Simulation summary

| crystal | symmetry | case | functional | lowest optical phonon at the zone centre (negative if imaginary) [cm⁻¹] |
|---|---|---|---|---|
| intermetallic PdPt₂Bi₂ | R-3m | (0001) plane strained biaxially by +1% | SevenNet-0 (machine-learned potential) | 58.07 |
| Nb2Ti3Mn | R-3m | - | DFT-PBEsol | 104.0 |
| TaV₂SiC₄ | P3m1 | (10-10) plane strained biaxially by -1% | DFT-PBEsol | 72.53 |
| intermetallic AuSnBi | I4mm | - | DFT (LDA) | 35.68 |